Calculations on NiSi2 on Si(110), with segregated W with r2SCAN with HSE06 band edges (remark: this method failed its lab check) yield an n-SBH of 0.29 eV and a p-SBH of 0.83 eV. With r2SCAN+rVV10, we obtain for the (110) surface of chalcopyrite BeSiAs2 (I-42d) a surface energy σ of 1.1 J/m^2. Calculations on ordered In$_{0.5}$Al$_{0.5}$Sb (I-42d) with r2SCAN+rVV10 yield an energy spacing of the two uppermost valence bands of 0.00 eV. Calculations on WB3 (P-6m2) with r2SCAN yield an incompressibility of 312 GPa. With r2SCAN+SOC, we obtain for CoYB$_2$ (Pnma) a magnetic anisotropy energy density of 0.12 MJ/m³ and a magnetocrystalline anisotropy energy of 0.035 meV per magnetic atom. With r2SCAN+SOC, we obtain for holes in the valence band of γ-stannous fluoride (P4$_1$2$_1$2) a maximum power factor per unit relaxation time (PF/τ) at room temperature of 5.0 ×10¹⁰ W/(m K² s), a maximum power factor per unit relaxation time (PF/τ) at 600 K of 14 ×10¹⁰ W/(m K² s) and a maximum power factor per unit relaxation time (PF/τ) at 900 K of 24 ×10¹⁰ W/(m K² s). Calculations on Cu$_4$PdTa (F-43m) with PET-OMat-S (machine-learned potential) yield an incompressibility of 171 GPa. With r2SCAN+rVV10, we obtain for the orthorhombic Ca$_2$Ge(100)/cubic AlSb(111)A interface, lattice match 3 a work per unit area to separate the interface into two free surfaces of 1.40 J/m^2, a minimum atom–atom distance between film and substrate of 2.45 angstrom and an interfacial dipole energy of -1.82 eV. Calculations on the (100) surface of SrCuIn3 (I4mm) (4.5 Å film) with r2SCAN yield a surface energy σ of 0.8 J/m^2. With r2SCAN, we obtain for AgLa$_2$ (I4/mmm) a ρ × λ parallel to the c axis of 12.98 10⁻¹⁶ Ω m². Calculations on Zn$_5$Rh$_6$Y (Immm) with r2SCAN yield a closest Rh–Zn contact distance of 2.57 angstrom and a closest Y–Rh contact distance of 2.74 angstrom. With r2SCAN, we obtain for antiperovskite Ti3InC (Pm-3m) a ⟨q$_{Bader}$⟩(Ti) of 1.30 e, a ⟨q$_{Bader}$⟩(In) of -1.53 e and a ⟨q$_{Bader}$⟩(C) of -2.35 e.